Computed values

compound, space group, theory, result
CrNiP, P-62m, SCAN+rVV10, cell volume (Z = 3) 105.6 Å³
tetragonal TiNbAl6, "P4/mmm, #123", PET-MAD-S 1.6 (machine-learned potential), volume of the unit cell 125.6 Å³; number of formula units Z 1
tetragonal LiLa2AuO2S2, "P-4m2, #115", vdW-DF2, volume of the unit cell 158.3 Å³; number of atoms in the cell 8; volume per atom 19.79 Å³
trigonal TiMoW2Fe8, "P3m1, #156", LDA, volume of the unit cell 137.0 Å³; number of atoms in the cell 12
orthorhombic CsNaVSe3, "Cmcm, #63", r2SCAN+rVV10, cell volume 696.2 Å³; number of atoms in the cell 24
tetragonal Sc3IrZn2, "I4/mmm, #139", PBEsol, volume of the unit cell (Z = 4) 414.6 Å³; volume per atom 17.27 Å³
orthorhombic CaIrSn2, "Cmcm, #63", PET-OMat-S (machine-learned potential), unit cell volume (16 atoms) 366.2 Å³
Al2PSb, C2/m, PBEsol, unit cell volume 154.3 Å³; number of formula units Z 2